First-principles data

| crystal | space group | case | functional | remark | result |
|---|---|---|---|---|---|
| PbS | Pnma | electrons | r2SCAN+SOC | The undoped crystal's own electrons and holes change the coefficient by 10 μV/K or more up to 10¹⁸ per cm³ at 900 K, and the second set's often at heavier doping and lower temperature too. Those values hang on the gap, and on giving electrons and holes the same relaxation time. r2SCAN usually makes a gap too narrow. HSE06 gives these bands a gap of 1.31 eV | peak thermoelectric power factor per relaxation time at 300 K for a thermopower magnitude of 100 μV/K or more 8.9 ×10¹⁰ W/(m K² s); peak thermoelectric power factor per relaxation time at 600 K for a thermopower magnitude of 100 μV/K or more 54 ×10¹⁰ W/(m K² s) |
| Cd4TeSe3 | Cm | - | r2SCAN+rVV10 | - | V/N 29.8 Å3/atom |
| Mg3CuSi2 | No. 62 | - | r2SCAN | - | formation enthalpy -0.09 eV/atom |
| SrBiCuOSe2 | No. 11 | p-type carriers | HSE06+SOC | - | Seebeck coefficient S at T = 600 K and doping concentration 1e+18 cm⁻³ 719 uV/K; Seebeck coefficient S at T = 600 K and doping concentration 1e+19 cm⁻³ 520 uV/K; Seebeck coefficient S at T = 600 K and doping concentration 1e+20 cm⁻³ 322 uV/K |
| α-LAH | - | electrons as charge carriers | HSE06+SOC | - | Seebeck coefficient S at T = 600 K and doping concentration 1e+18 cm⁻³ -636 uV/K; Seebeck coefficient S at T = 600 K and doping concentration 1e+19 cm⁻³ -439 uV/K; Seebeck coefficient S at T = 600 K and doping concentration 1e+20 cm⁻³ -252 uV/K; Seebeck coefficient S at T = 600 K and doping concentration 1e+21 cm⁻³ -112 uV/K |
| cubic calcium titanium oxide | No. 221 | p-type carriers | HSE06+SOC | - | maximum PF/τ at 300 K 31 ×10¹⁰ W/(m K² s); maximum PF/τ at 600 K 68 ×10¹⁰ W/(m K² s); maximum PF/τ at 900 K 94 ×10¹⁰ W/(m K² s) |
| Ba3AlGe3 | No. 44 | - | r2SCAN | - | computed energy band gap 0.00 eV |
| MgZnSe2 | Cm | Zn on Mg's site, site 2a at 0.25 0 0.74, in the growth that favours it most | r2SCAN+rVV10 with HSE06 band edges | - | formation energy (charge 0, Fermi level at VBM) -0.03 eV |
| AlBN2 | No. 6 | P = 10 GPa | r2SCAN+rVV10 | - | V/N 7.8 Å3/atom |
| Ru2Ge3 | Pbcn | In on Ge's site, site 8d at 0.13 0.4 0.4, in the growth that favours it most | r2SCAN with HSE06 band edges | - | formation energy (charge 0, Fermi level at VBM) 0.81 eV; formation energy (charge -1, Fermi level at VBM) 0.81 eV |
| D022 VPt3 | I4/mmm | Li substituting for Pt (site 2 of 2), 1 in 24 | r2SCAN | - | density of states N(E) averaged over approximately EF ± 0.4 eV 0.804 states/eV per atom; spin polarisation near the Fermi level 38.16 %; net spin magnetic moment per cell 8.234 μB; largest on-site spin moment 1.412 μB |
| Sr2CaPd7B2 | No. 166 | - | r2SCAN | - | formation enthalpy -0.63 eV/atom |
| K2SnTeSe2 | No. 2 | - | r2SCAN+rVV10 | - | energy above the hull (EAH) 33 meV per atom; atomisation energy per atom 3.15 eV/atom; mass per unit volume 3.88 g/cm³; spin-orbit-corrected formation energy per atom -0.946 eV/atom |
| Y2Zn3In3 | No. 47 | - | r2SCAN | - | hyperbolic window width 0.00 eV; average imaginary part of the interband relative permittivity (800–2500 nm) 30 |
| CaAg3Ga2 | No. 191 | - | r2SCAN | - | ε2^inter(3 eV) 4.9; ε2^inter(5 eV) 4.9 |
| sodium triselenide (Na2Se3) | No. 62 | substitutional Sb on the Se site, Wyckoff 4c, x = 0.38, y = 0.25, z = 0.2, in the chemical potential limit that most favors the defect | r2SCAN with HSE06 band edges | - | E_form (EF at midgap) 1.24 eV |
| Sc4Nb2In3C3 | No. 15 | - | r2SCAN | - | Sc 3d partial density of states at the Fermi level per eV per Sc atom 0.61; Nb 4d partial density of states at the Fermi level per eV per Nb atom 0.89; In 5s partial density of states at the Fermi level per eV per In atom 0.050; In 5p partial density of states at the Fermi level per eV per In atom 0.31; C 2p partial density of states at the Fermi level per eV per C atom 0.13 |
| cubic gallium antimonide | - | p-type carriers | HSE06+SOC | - | maximum PF/τ at 300 K 4.1 ×10¹⁰ W/(m K² s); maximum PF/τ at 600 K 15 ×10¹⁰ W/(m K² s); maximum PF/τ at 900 K 32 ×10¹⁰ W/(m K² s) |
| Al2Sc2Zr | I4/mmm | - | PBEsol | - | basal-plane resistivity scaling figure of merit (ρ0λ) 8.166 10⁻¹⁶ Ω m²; ρλ product along [001] 18.62 10⁻¹⁶ Ω m²; Voigt-Reuss-Hill Poisson ratio ν_VRH 0.290; longitudinal wave velocity of the polycrystalline aggregate 5.731 km/s; transverse sound velocity vt of the polycrystalline aggregate 3.114 km/s; Debye temperature derived from elastic moduli 381.2 K |
| YRu4Sn6 | No. 121 | - | r2SCAN | - | plasma frequency along the a axis 1.5 eV; plasma frequency ωp along c 1.6 eV |
| Mg30NiMnO32 | No. 123 | - | HSE06 | - | largest absolute integrated magnetization in any Mn atomic sphere 4.21 μB; largest absolute integrated magnetization in any Ni atomic sphere 1.71 μB |
| Cs2PBr5 | No. 107 | - | r2SCAN+rVV10 | - | B/G ratio 1.79; speed of sound (longitudinal) 2.41 km/s; shear wave velocity 1.36 km/s; mean acoustic wave velocity 1.51 km/s; TD 135 K; minimum phonon thermal conductivity 0.26 W/mK |
| cobaltous perchlorate (Co(ClO4)2) | No. 148 | - | HSE06 | - | computed energy band gap of an isolated layer 4.93 eV |
| Ba2Bi2O5(100) on a barium hexafluorostannate (11-20) substrate | - | - | r2SCAN+rVV10 | - | interface separation energy 0.394 J/m2; shortest interfacial contact distance 2.03 Å; interface dipole -0.844 eV |